DFT results

| formula | symmetry | method | acoustic-phonon share of the inverse hole mobility 1/μh (nearest 5%) [%] | hole transport relaxation time τh [fs] | full-matrix-element hole mobility along the axis where it is largest [cm²/Vs] | thermopower magnitude at a hole density of 10¹⁸ cm⁻³ from the same model [μV K⁻¹] | valence-band DOS mass m*_DOS based on HSE06 band energies [m_0] | weighted hole mobility μ(m*_DOS/me)^(3/2) [cm²/Vs] |
|---|---|---|---|---|---|---|---|---|
| Ga2Te3 | Cc | PBEsol, with HSE06's band energies | 5 | 43 | 370 | 360 | 0.39 | 56 |